Calculations on Ag$_2$SiSTe$_2$ in No. 36 with r²SCAN+D3(BJ) (remark: doubtful: it includes the strain energy of another functional's geometry) yield an E$_f$ of -0.17 eV per atom.